r²SCAN gives hexagonal Al3AuIr2Hf3 (space group P-62m, No. 189) an average interband contribution to Im(ε) in the 800–2500 nm range of 20. r²SCAN predicts that hexagonal IrMo3Zr2 (space group P63/mmc, No. 194) has an average interband contribution to Im(ε) in the 800–2500 nm range of 54. r²SCAN gives orthorhombic Ru5Sc6As (space group Immm, No. 71) an average interband contribution to Im(ε) in the 800–2500 nm range of 42. r²SCAN predicts that orthorhombic Ga2CuSrSi (space group Imm2, No. 44) has an average interband contribution to Im(ε) in the 800–2500 nm range of 22. r2SCAN+rVV10 gives tetragonal Au3AgBa2Sb4 (space group P-4m2, No. 115) an average interband contribution to Im(ε) in the 800–2500 nm range of 18. r²SCAN gives tetragonal In3CuSc4 (space group P4/mmm, No. 123) an average interband contribution to Im(ε) in the 800–2500 nm range of 26. r2SCAN+rVV10 predicts that Ca3PdSn3Bi2 (space group P-62m) has an average interband contribution to Im(ε) in the 800–2500 nm range of 25. r²SCAN predicts that trigonal TiHfAs2 (space group P-3m1, No. 164) has an average interband contribution to Im(ε) in the 800–2500 nm range of 37. r²SCAN gives orthorhombic Ir2Ho3Ge3 (space group Cmcm, No. 63) an average interband contribution to Im(ε) in the 800–2500 nm range of 27. r²SCAN predicts that tetragonal Al6VHf (space group P4/mmm, No. 123) has an average interband contribution to Im(ε) in the 800–2500 nm range of 24. r²SCAN gives orthorhombic Ru5VNb6 (space group Cmmm, No. 65) an average interband contribution to Im(ε) in the 800–2500 nm range of 55. r²SCAN gives rhombohedral Ag4CaSb2 (space group R-3m, No. 166) an average interband contribution to Im(ε) in the 800–2500 nm range of 4.2. r2SCAN+rVV10 predicts that Y6BiSb2As3 (space group C2/m) has an average interband contribution to Im(ε) in the 800–2500 nm range of 8.7. r²SCAN predicts that orthorhombic Ga2Y5Si2 (space group Cmce, No. 64) has an average interband contribution to Im(ε) in the 800–2500 nm range of 27. r²SCAN gives trigonal TiZr3Sb2P2 (space group P3m1, No. 156) an average interband contribution to Im(ε) in the 800–2500 nm range of 34. r²SCAN predicts that tetragonal NiLaBN (space group P4/nmm, No. 129) has an average interband contribution to Im(ε) in the 800–2500 nm range of 18.